r2SCAN+U predicts that orthorhombic MgVBO4 (Cmcm) has a band-gap shift per unit pressure of -3.3 meV/GPa, a theoretical volume deformation potential of the band gap a_V of 0.69 eV, a theoretical change in the smallest direct energy gap per unit volumetric strain of 0.76 eV, a d ln μ/d ln V of the magnetic moment μ of 0.23 and a bulk modulus (K) of 209 GPa.